Calculated properties

Within r²SCAN+rVV10, CuInSe2 in P3m1 is found to have a vibrational entropy at 50 K of 28.8 J/(mol K), a vibrational entropy at 100 K of 68.4 J/(mol K), a vibrational entropy at 200 K of 126.0 J/(mol K), a vibrational entropy at 298 K of 163.2 J/(mol K), a vibrational entropy at 600 K of 231.6 J/(mol K) and a vibrational entropy at 1000 K of 282.0 J/(mol K). Experiment gives CuInSe2 (I-42d) a standard entropy of 163 J/(mol K) (298 K, EMF).

Mn₃Au₁₁ in C2/m, no. 12 was studied in r2SCAN, where its distance to the convex hull equals 3 meV/atom, its cohesive energy of the solid equals 3.59 eV atom⁻¹, its N(EF) equals 0.29 per eV per atom, its band-structure Sommerfeld coefficient γ_band equals 9.5 mJ/(mol K²), its density equals 16.24 g cm⁻³ and its formation energy per atom including spin-orbit coupling equals -0.217 eV atom⁻¹.

CuPd₄Se in C2/m, no. 12 was studied in PBEsol+DMFT, where its electronic heat capacity coefficient equals 7.788 mJ/(mol K²).

Within r2SCAN, La₂TiPd₃Sb₄ in P-4m2, no. 115 is found to have a distance to the convex hull of 99 meV/atom, a cohesive energy of the solid of 4.40 eV atom⁻¹, a N(EF) of 0.38 per eV per atom, a band-structure Sommerfeld coefficient γ_band of 8.9 mJ/(mol K²), a density of 8.03 g cm⁻³ and a formation energy per atom including spin-orbit coupling of -0.889 eV atom⁻¹.

Eu₇Au₃ in P6₃mc, no. 186 was studied in r2SCAN, where its distance to the convex hull equals 7 meV/atom, its cohesive energy of the solid equals 3.13 eV atom⁻¹, its N(EF) equals 1.09 per eV per atom, its band-structure Sommerfeld coefficient γ_band equals 25.6 mJ/(mol K²), its density equals 8.34 g cm⁻³ and its formation energy per atom including spin-orbit coupling equals -0.587 eV atom⁻¹.

Sr3Pd3Au in C2/m was studied in r2SCAN, where its distance to the convex hull equals 76 meV/atom, its cohesive energy of the solid equals 3.64 eV atom⁻¹, its N(EF) equals 0.31 per eV per atom, its band-structure Sommerfeld coefficient γ_band equals 5.04 mJ/(mol K²), its density equals 7.03 g cm⁻³ and its formation energy per atom including spin-orbit coupling equals -0.623 eV atom⁻¹.

Within PBEsol+DMFT, YCoC in P4₂/mmc, no. 131 is found to have an electronic heat capacity coefficient of 21.627 mJ/(mol K²). In experiments on it, the Sommerfeld coefficient is 14.01 mJ/(mol K²).

Within r2SCAN, Ba₂RhOF₆ in Cc, no. 9 is found to have a Cv (T = 50 K) of 54 J/(mol K), a Cv (T = 100 K) of 120 J/(mol K), a Cv (T = 200 K) of 187 J/(mol K), a Cv (T = 298 K) of 215 J/(mol K), a Cv (T = 600 K) of 239 J/(mol K) and a Cv (T = 1000 K) of 246 J/(mol K).